r²SCAN gives NbMoCo6 [#187] an average Bader charge of Nb of 1.23 e, an average Bader charge of Mo of 0.72 e and an average Bader charge of Co of -0.32 e.
r2SCAN+rVV10 predicts that In5I6 [C2/m] has a density of states at the Fermi level with spin-orbit coupling of 0.34 per eV per atom.
r²SCAN gives Al2Ge2O7 [#2] an E_f of -2.47 eV per atom.
GFN1-xTB (tight binding) gives PbBi2TeSe3 [#10] a Voigt–Reuss–Hill shear modulus of 22.43 GPa, a Young's modulus (Voigt–Reuss–Hill average) of 59.75 GPa, a max. Γ phonon freq. (computed cell) of 216.3 1/cm, an E_mix (ref. PbBi2Te4 and PbBi2Se4, both R-3m) of -0.588 meV/atom, a Voigt-Reuss-Hill Poisson ratio ν_VRH of 0.332 and an isotropic aggregate VP of 3.196 km/s.